Calculated properties

With HSE06 with spin–orbit coupling, we obtain for holes in Y2O2(O2) in C2/m a peak τ-scaled power factor σS²/τ at 300 K of 24 ×10¹⁰ W/(m K² s), a peak τ-scaled power factor σS²/τ at 600 K of 45 ×10¹⁰ W/(m K² s) and a peak τ-scaled power factor σS²/τ at 900 K of 54 ×10¹⁰ W/(m K² s).
With HSE06 with spin–orbit coupling, we obtain for holes in cubic trihafnium tetranitride in No. 220 a peak τ-scaled power factor σS²/τ at 300 K of 6.4 ×10¹⁰ W/(m K² s), a peak τ-scaled power factor σS²/τ at 600 K of 19 ×10¹⁰ W/(m K² s) and a peak τ-scaled power factor σS²/τ at 900 K of 40 ×10¹⁰ W/(m K² s).
Calculations on electrons in the conduction band of monoclinic BaSn2O3 in No. 15 with HSE06 with spin–orbit coupling yield a peak τ-scaled power factor σS²/τ at 300 K of 15 ×10¹⁰ W/(m K² s), a peak τ-scaled power factor σS²/τ at 600 K of 28 ×10¹⁰ W/(m K² s) and a peak τ-scaled power factor σS²/τ at 900 K of 39 ×10¹⁰ W/(m K² s).
Calculations on electrons in the conduction band of rhombohedral CdGaAsS in No. 160 with r²SCAN with spin–orbit coupling yield a peak τ-scaled power factor σS²/τ at 300 K of 1.1 ×10¹⁰ W/(m K² s), a peak τ-scaled power factor σS²/τ at 600 K of 3.0 ×10¹⁰ W/(m K² s) and a peak τ-scaled power factor σS²/τ at 900 K of 5.6 ×10¹⁰ W/(m K² s).
With HSE06 with spin–orbit coupling, we obtain for electrons in the conduction band of orthorhombic lanthanum yttriate in No. 74 a maximum PF/τ at 600 K with a Seebeck coefficient of at least 100 μV/K in magnitude of 11 ×10¹⁰ W/(m K² s).
Calculations on holes in orthorhombic GaAl4P5 in No. 44 with HSE06 with spin–orbit coupling yield a peak τ-scaled power factor σS²/τ at 300 K of 19 ×10¹⁰ W/(m K² s), a peak τ-scaled power factor σS²/τ at 600 K of 49 ×10¹⁰ W/(m K² s) and a peak τ-scaled power factor σS²/τ at 900 K of 83 ×10¹⁰ W/(m K² s).
Calculations on electrons in wolframite-type InVO4 in P2/c with HSE06 with spin–orbit coupling yield a peak τ-scaled power factor σS²/τ at 300 K of 10 ×10¹⁰ W/(m K² s), a peak τ-scaled power factor σS²/τ at 600 K of 23 ×10¹⁰ W/(m K² s) and a peak τ-scaled power factor σS²/τ at 900 K of 31 ×10¹⁰ W/(m K² s).
Calculations on holes in monoclinic Sr6Se5S in No. 12 with r²SCAN with spin–orbit coupling yield a peak τ-scaled power factor σS²/τ at 300 K of 6.5 ×10¹⁰ W/(m K² s), a peak τ-scaled power factor σS²/τ at 600 K of 18 ×10¹⁰ W/(m K² s) and a peak τ-scaled power factor σS²/τ at 900 K of 32 ×10¹⁰ W/(m K² s).
Calculations on holes in C8H8Cl2N4Zn in Ccce with r²SCAN with spin–orbit coupling yield a peak τ-scaled power factor σS²/τ at 300 K of 5.5 ×10¹⁰ W/(m K² s), a peak τ-scaled power factor σS²/τ at 600 K of 7.9 ×10¹⁰ W/(m K² s) and a peak τ-scaled power factor σS²/τ at 900 K of 7.5 ×10¹⁰ W/(m K² s).
With r²SCAN with spin–orbit coupling, we obtain for holes in double perovskite Ba2ScNbO6 in No. 225 a peak τ-scaled power factor σS²/τ at 300 K of 36 ×10¹⁰ W/(m K² s), a peak τ-scaled power factor σS²/τ at 600 K of 65 ×10¹⁰ W/(m K² s) and a peak τ-scaled power factor σS²/τ at 900 K of 79 ×10¹⁰ W/(m K² s).
With HSE06 with spin–orbit coupling, we obtain for electrons in the conduction band of rutile magnesium difluoride in No. 136 a peak τ-scaled power factor σS²/τ at 300 K of 3.1 ×10¹⁰ W/(m K² s), a peak τ-scaled power factor σS²/τ at 600 K of 8.6 ×10¹⁰ W/(m K² s) and a peak τ-scaled power factor σS²/τ at 900 K of 16 ×10¹⁰ W/(m K² s).
With HSE06 with spin–orbit coupling, we obtain for holes in monoclinic Li3Zn2SbO6 in No. 12 a peak τ-scaled power factor σS²/τ at 300 K of 25 ×10¹⁰ W/(m K² s), a peak τ-scaled power factor σS²/τ at 600 K of 46 ×10¹⁰ W/(m K² s) and a peak τ-scaled power factor σS²/τ at 900 K of 54 ×10¹⁰ W/(m K² s).
With r²SCAN with spin–orbit coupling, we obtain for holes in monoclinic Pb6S5 in No. 12 (remark: The undoped crystal's own electrons and holes change the coefficient by 10 μV/K or more up to 10²⁰ per cm³ at 300 K, up to 10²⁰ at 600 K and up to 10²¹ at 900 K, and the second set's often at heavier doping and lower temperature too. Those values, of which some even have their sign reversed, hang on the overlap, and on giving electrons and holes the same relaxation time. r2SCAN can close a real gap. HSE06 gives these bands no gap) a peak τ-scaled power factor σS²/τ at 300 K of 7.4 ×10¹⁰ W/(m K² s), a peak τ-scaled power factor σS²/τ at 600 K of 15 ×10¹⁰ W/(m K² s) and a peak τ-scaled power factor σS²/τ at 900 K of 12 ×10¹⁰ W/(m K² s).
Calculations on holes in tetragonal lutetium digermanate with r²SCAN with spin–orbit coupling (remark: The holes are so heavy that they may hop rather than move in bands, which the calculation assumes) yield a peak τ-scaled power factor σS²/τ at 300 K of 4.6 ×10¹⁰ W/(m K² s), a peak τ-scaled power factor σS²/τ at 600 K of 5.3 ×10¹⁰ W/(m K² s) and a peak τ-scaled power factor σS²/τ at 900 K of 4.9 ×10¹⁰ W/(m K² s).
Calculations on holes in epsilon-bismuth sesquioxide in No. 56 with r²SCAN with spin–orbit coupling yield a peak τ-scaled power factor σS²/τ at 300 K of 6.3 ×10¹⁰ W/(m K² s), a peak τ-scaled power factor σS²/τ at 600 K of 15 ×10¹⁰ W/(m K² s) and a peak τ-scaled power factor σS²/τ at 900 K of 20 ×10¹⁰ W/(m K² s).
With r²SCAN with spin–orbit coupling, we obtain for holes in CdSnSbP in Cc (remark: The undoped crystal's own electrons and holes change the coefficient by 10 μV/K or more up to 10¹⁸ per cm³ at 600 K and up to 10¹⁹ at 900 K, and the second set's often at heavier doping and lower temperature too. Those values, of which some even have their sign reversed, hang on the gap, and on giving electrons and holes the same relaxation time. r2SCAN usually makes a gap too narrow. HSE06 gives these bands a gap of 0.56 eV) a maximum PF/τ at 300 K with a Seebeck coefficient of at least 100 μV/K in magnitude of 5.5 ×10¹⁰ W/(m K² s) and a maximum PF/τ at 600 K with a Seebeck coefficient of at least 100 μV/K in magnitude of 22 ×10¹⁰ W/(m K² s).
Calculations on electrons in the conduction band of monoclinic In3HfF7 in No. 8 with HSE06 with spin–orbit coupling yield a peak τ-scaled power factor σS²/τ at 300 K of 6.2 ×10¹⁰ W/(m K² s), a peak τ-scaled power factor σS²/τ at 600 K of 14 ×10¹⁰ W/(m K² s) and a peak τ-scaled power factor σS²/τ at 900 K of 24 ×10¹⁰ W/(m K² s).
Calculations on holes in tetragonal copper(I) tetrathiomolybdate in No. 111 with HSE06 with spin–orbit coupling yield a peak τ-scaled power factor σS²/τ at 300 K of 17 ×10¹⁰ W/(m K² s), a peak τ-scaled power factor σS²/τ at 600 K of 42 ×10¹⁰ W/(m K² s) and a peak τ-scaled power factor σS²/τ at 900 K of 61 ×10¹⁰ W/(m K² s).
Calculations on holes in HfGe2F8 in C2/m with r²SCAN with spin–orbit coupling yield a peak τ-scaled power factor σS²/τ at 300 K of 21 ×10¹⁰ W/(m K² s), a peak τ-scaled power factor σS²/τ at 600 K of 28 ×10¹⁰ W/(m K² s) and a peak τ-scaled power factor σS²/τ at 900 K of 28 ×10¹⁰ W/(m K² s).
With r²SCAN with spin–orbit coupling, we obtain for electrons in the conduction band of orthorhombic CsCu2Br3 in No. 63 a peak τ-scaled power factor σS²/τ at 300 K of 2.4 ×10¹⁰ W/(m K² s), a peak τ-scaled power factor σS²/τ at 600 K of 6.5 ×10¹⁰ W/(m K² s) and a peak τ-scaled power factor σS²/τ at 900 K of 11 ×10¹⁰ W/(m K² s).
With HSE06 with spin–orbit coupling, we obtain for holes in monoclinic PdP2O6 in No. 15 (remark: The holes are so heavy that they may hop rather than move in bands, which the calculation assumes) a peak τ-scaled power factor σS²/τ at 300 K of 13 ×10¹⁰ W/(m K² s), a peak τ-scaled power factor σS²/τ at 600 K of 9.3 ×10¹⁰ W/(m K² s) and a peak τ-scaled power factor σS²/τ at 900 K of 7.1 ×10¹⁰ W/(m K² s).
With r²SCAN with spin–orbit coupling, we obtain for holes in Bi6Ti3TeO18 in P1 (remark: The holes are so heavy that they may hop rather than move in bands, which the calculation assumes) a peak τ-scaled power factor σS²/τ at 300 K of 10 ×10¹⁰ W/(m K² s), a peak τ-scaled power factor σS²/τ at 600 K of 12 ×10¹⁰ W/(m K² s) and a peak τ-scaled power factor σS²/τ at 900 K of 13 ×10¹⁰ W/(m K² s).
With HSE06 with spin–orbit coupling, we obtain for holes in orthorhombic zirconium pentatelluride in No. 63 a maximum PF/τ at 300 K with a Seebeck coefficient of at least 100 μV/K in magnitude of 9.9 ×10¹⁰ W/(m K² s).
With r²SCAN with spin–orbit coupling, we obtain for holes in monoclinic Bi4Se5S in No. 12 (remark: The undoped crystal's own electrons and holes change the coefficient by 10 μV/K or more up to 10²⁰ per cm³ at 300 K, up to 10²¹ at 600 K and up to 10²¹ at 900 K, and the second set's often at heavier doping and lower temperature too. Those values, of which some even have their sign reversed, hang on the overlap, and on giving electrons and holes the same relaxation time. r2SCAN can close a real gap. HSE06 gives these bands a gap of 0.07 eV) a maximum PF/τ at 300 K with a Seebeck coefficient of at least 100 μV/K in magnitude of 9.9 ×10¹⁰ W/(m K² s).
With HSE06 with spin–orbit coupling, we obtain for holes in monoclinic Ge2OF5 in No. 12 a peak τ-scaled power factor σS²/τ at 300 K of 20 ×10¹⁰ W/(m K² s), a peak τ-scaled power factor σS²/τ at 600 K of 28 ×10¹⁰ W/(m K² s) and a peak τ-scaled power factor σS²/τ at 900 K of 31 ×10¹⁰ W/(m K² s).
Calculations on holes in orthorhombic stannous telluride in No. 62 with HSE06 with spin–orbit coupling yield a peak τ-scaled power factor σS²/τ at 300 K of 5.0 ×10¹⁰ W/(m K² s), a peak τ-scaled power factor σS²/τ at 600 K of 14 ×10¹⁰ W/(m K² s) and a peak τ-scaled power factor σS²/τ at 900 K of 23 ×10¹⁰ W/(m K² s).
With r²SCAN with spin–orbit coupling, we obtain for holes in tetragonal terbium(III) phosphate in No. 141 a peak τ-scaled power factor σS²/τ at 300 K of 17 ×10¹⁰ W/(m K² s), a peak τ-scaled power factor σS²/τ at 600 K of 47 ×10¹⁰ W/(m K² s) and a peak τ-scaled power factor σS²/τ at 900 K of 63 ×10¹⁰ W/(m K² s).
Calculations on electrons in La2Zr2O5S2 in I4/mmm with HSE06 with spin–orbit coupling yield a maximum PF/τ at 600 K with a Seebeck coefficient of at least 100 μV/K in magnitude of 9.7 ×10¹⁰ W/(m K² s) and a maximum PF/τ at 900 K with a Seebeck coefficient of at least 100 μV/K in magnitude of 17 ×10¹⁰ W/(m K² s).
With r²SCAN with spin–orbit coupling, we obtain for holes in δ-ATH (remark: The holes are so heavy that they may hop rather than move in bands, which the calculation assumes) a peak τ-scaled power factor σS²/τ at 300 K of 17 ×10¹⁰ W/(m K² s), a peak τ-scaled power factor σS²/τ at 600 K of 18 ×10¹⁰ W/(m K² s) and a peak τ-scaled power factor σS²/τ at 900 K of 19 ×10¹⁰ W/(m K² s).
With r²SCAN with spin–orbit coupling, we obtain for electrons in the conduction band of cubic strontium zirconium trioxide a peak τ-scaled power factor σS²/τ at 300 K of 12 ×10¹⁰ W/(m K² s), a peak τ-scaled power factor σS²/τ at 600 K of 39 ×10¹⁰ W/(m K² s) and a peak τ-scaled power factor σS²/τ at 900 K of 75 ×10¹⁰ W/(m K² s).
Calculations on electrons in the conduction band of elpasolite dipotassium sodium aluminum hexafluoride with r²SCAN with spin–orbit coupling yield a peak τ-scaled power factor σS²/τ at 300 K of 3.1 ×10¹⁰ W/(m K² s), a peak τ-scaled power factor σS²/τ at 600 K of 8.6 ×10¹⁰ W/(m K² s) and a peak τ-scaled power factor σS²/τ at 900 K of 16 ×10¹⁰ W/(m K² s).
Calculations on holes in orthorhombic AgPtAsS2 in No. 36 with r²SCAN with spin–orbit coupling (remark: The undoped crystal's own electrons and holes change the coefficient by 10 μV/K or more up to 10¹⁸ per cm³ at 300 K, up to 10¹⁹ at 600 K and up to 10²⁰ at 900 K, and the second set's often at heavier doping and lower temperature too. Those values, of which some even have their sign reversed, hang on the gap, and on giving electrons and holes the same relaxation time. r2SCAN usually makes a gap too narrow. HSE06 gives these bands a gap of 0.69 eV) yield a peak τ-scaled power factor σS²/τ at 600 K of 13 ×10¹⁰ W/(m K² s) and a peak τ-scaled power factor σS²/τ at 900 K of 24 ×10¹⁰ W/(m K² s).